1. Co₄Si [I4/m]: DFT-r2SCAN E above hull 84 meV/atom, E_coh 4.82 eV/atom, Fermi-level density of states 0.68 per eV per atom, Sommerfeld parameter γ from the bare DOS at EF 8.00 mJ/(mol K²), D_calc 8.10 g/cc
2. SrCa₂Fe₆As₆ [C2/m]: DFT-r2SCAN E above hull 8 meV/atom, E_coh 4.01 eV/atom, Fermi-level density of states 0.10 per eV per atom, Sommerfeld parameter γ from the bare DOS at EF 3.6 mJ/(mol K²), D_calc 5.53 g/cc
3. Sc₄ZrAg₃ [P4/mmm]: DFT-r2SCAN E above hull 25 meV/atom, E_coh 3.98 eV/atom, Fermi-level density of states 1.06 per eV per atom, Sommerfeld parameter γ from the bare DOS at EF 20.08 mJ/(mol K²), D_calc 5.91 g/cc
4. Ba₃Ta₂O₇ [Cmmm]: r2SCAN+rVV10 E above hull 78 meV/atom, E_coh 6.72 eV/atom, Fermi-level density of states 0.38 per eV per atom, Sommerfeld parameter γ from the bare DOS at EF 10.9 mJ/(mol K²), D_calc 6.70 g/cc, formation energy with SOC -3.107 eV/atom
5. CrMnGa [I4mm]: DFT-r2SCAN E above hull 45 meV/atom, E_coh 3.30 eV/atom, Fermi-level density of states 0.55 per eV per atom, Sommerfeld parameter γ from the bare DOS at EF 3.87 mJ/(mol K²), D_calc 6.85 g/cc
6. Pt2Ge3 [P21/m]: DFT-r2SCAN E above hull 50 meV/atom, E_coh 4.96 eV/atom, Fermi-level density of states 0.33 per eV per atom, Sommerfeld parameter γ from the bare DOS at EF 3.90 mJ/(mol K²), D_calc 11.09 g/cc, formation energy with SOC -0.339 eV/atom
7. Zr4InN2 [Cmcm]: DFT-r2SCAN E above hull 87 meV/atom, E_coh 6.19 eV/atom, Fermi-level density of states 0.36 per eV per atom, Sommerfeld parameter γ from the bare DOS at EF 5.88 mJ/(mol K²), D_calc 7.27 g/cc
8. LaRuGeSi₂ [I4mm]: DFT-r2SCAN E above hull 44 meV/atom, E_coh 5.40 eV/atom, Fermi-level density of states 0.38 per eV per atom, Sommerfeld parameter γ from the bare DOS at EF 4.50 mJ/(mol K²), D_calc 6.55 g/cc